DFT results

| Compound | Theory | Remark | Result |
|---|---|---|---|
| Fm-3m Al(100) on Fm-3m LiF(100) | r²SCAN+rVV10 | this method failed a lab check: work of separation | work of separation 0.295 J/m² |
| barium stannate (110) [Pm-3m] on a CuBSe2(110) [I-42d] substrate | r²SCAN+rVV10 | - | work of separation 1.31 J/m²; shortest distance across 1.31 Å; interface dipole -0.40 eV |
| lanthanum yttrium oxide (100) [Pnma] on a cobalt chromite (110) [Fd-3m] substrate | r²SCAN+rVV10 | - | work of separation 2.62 J/m²; shortest distance across 1.91 Å; interface dipole -1.81 eV |
| cobalt(10-10) [P63/mmc] on a Ni3Sn4(001) [C2/m] substrate | r²SCAN+rVV10 | - | work of separation 2.84 J/m²; shortest distance across 2.31 Å; contact potential 0.42 eV |
| rhodium(110) [Fm-3m] on a TiNb3O6(10-11) [R-3] substrate | r²SCAN+rVV10 | this method failed a lab check: work of separation | work of separation 1.75 J/m² |
| titanium(10-11) [P63/mmc] on a Bi2OS2(001) [P4/nmm] substrate | r²SCAN+rVV10 | this method failed a lab check: work of separation | work of separation 3.55 J/m² |
| P63/mmc C(0001) on P63/mmc BN(0001) | r²SCAN+rVV10 | this method failed a lab check: work of separation | work of separation 0.42 J/m² |
| Cu(111) on YF3(001) (β-YF3 structure) | r²SCAN+rVV10 | this method failed a lab check: a work of adhesion's change between two substrates | work of separation 0.620 J/m²; work of adhesion (at most twice the metal's surface energy) 0.622 J/m²; contact angle 132 degrees |